Computed values

r2SCAN gives rhombohedral SrCa2Pd8Pt intermetallic (R-3m) a resistivity–mean free path product along the worst axis of 35.5 ×10⁻¹⁶ Ω m².
r2SCAN predicts that orthorhombic zirconium gold sulfide Zr3AuS (Cmcm) has a resistivity–mean free path product along the worst axis of 32.5 ×10⁻¹⁶ Ω m².
r2SCAN gives trigonal Ca2Ag6In intermetallic (P-3m1) a resistivity–mean free path product along the worst axis of 18.5 ×10⁻¹⁶ Ω m².
r2SCAN predicts that orthorhombic platinum aluminum germanide Pt5Al2Ge (Pbam) has a resistivity–mean free path product along the worst axis of 18.7 ×10⁻¹⁶ Ω m².
r2SCAN predicts that rhombohedral YNiRu2Ga4 intermetallic (R-3m) has a resistivity–mean free path product along the worst axis of 26.2 ×10⁻¹⁶ Ω m².
r2SCAN gives orthorhombic calcium gold germanide CaAuGe (Imm2) a resistivity–mean free path product along the worst axis of 37.7 ×10⁻¹⁶ Ω m².
r2SCAN gives rhombohedral YAu4Ga2Al intermetallic (R-3m) a resistivity–mean free path product along the worst axis of 17.7 ×10⁻¹⁶ Ω m².
r2SCAN gives tetragonal Zr5MnRu4 intermetallic (P4/mmm) a resistivity–mean free path product along the worst axis of 21.1 ×10⁻¹⁶ Ω m² and a current spin polarization of 16 %.
r2SCAN predicts that tetragonal WMnIr2 intermetallic (I4/mmm) has a resistivity–mean free path product along the worst axis of 13.5 ×10⁻¹⁶ Ω m².
r2SCAN predicts that tetragonal MgWPd6 intermetallic (P4/mmm) has a resistivity–mean free path product along the worst axis of 66.3 ×10⁻¹⁶ Ω m².
r2SCAN gives hexagonal praseodymium cobalt boride PrCo4B (P6/mmm) a resistivity–mean free path product along the worst axis of 20.3 ×10⁻¹⁶ Ω m² and a current spin polarization of 36 %.
r2SCAN gives monoclinic Ti2V2Al intermetallic (C2/m) a resistivity–mean free path product along the worst axis of 37.7 ×10⁻¹⁶ Ω m².
r2SCAN gives orthorhombic La2Rh intermetallic (Pnma) a resistivity–mean free path product along the worst axis of 24.7 ×10⁻¹⁶ Ω m².
r2SCAN gives rhombohedral Sc4Ir2Au intermetallic (R-3m) a resistivity–mean free path product along the worst axis of 18.3 ×10⁻¹⁶ Ω m².
r2SCAN gives rhombohedral Mg4RhAu2 intermetallic (R-3m) a resistivity–mean free path product along the worst axis of 17.0 ×10⁻¹⁶ Ω m².
r2SCAN gives CaHg4F12 (I4/mmm) a resistivity–mean free path product along the worst axis of 45.9 ×10⁻¹⁶ Ω m².
r2SCAN predicts that tetragonal ordered Ba0.5Sr0.5In (P4/mmm) has a resistivity–mean free path product along the worst axis of 42.7 ×10⁻¹⁶ Ω m².
r2SCAN gives monoclinic Sc4GeAsS2 (P2/m) a resistivity–mean free path product along the worst axis of 22.9 ×10⁻¹⁶ Ω m².
r2SCAN gives orthorhombic strontium manganese boride SrMn2B6 (Immm) a resistivity–mean free path product along the worst axis of 34.2 ×10⁻¹⁶ Ω m².
r2SCAN predicts that rhombohedral Sc4RhCu2In intermetallic (R-3m) has a resistivity–mean free path product along the worst axis of 16.3 ×10⁻¹⁶ Ω m².
r2SCAN gives monoclinic RhRu4FeTi2B2 (P2/m) a resistivity–mean free path product along the worst axis of 30.7 ×10⁻¹⁶ Ω m² and a current spin polarization of 1 %.
r2SCAN predicts that orthorhombic niobium gallium nitride Nb3GaN (Cmcm) has a resistivity–mean free path product along the worst axis of 21.9 ×10⁻¹⁶ Ω m².
r2SCAN gives Ba2Ni2Sb2N (C2/m) a resistivity–mean free path product along the worst axis of 88.1 ×10⁻¹⁶ Ω m² and a current spin polarization of 20 %.
r2SCAN predicts that V5WAl2 (P-4m2) has a resistivity–mean free path product along the worst axis of 16.2 ×10⁻¹⁶ Ω m².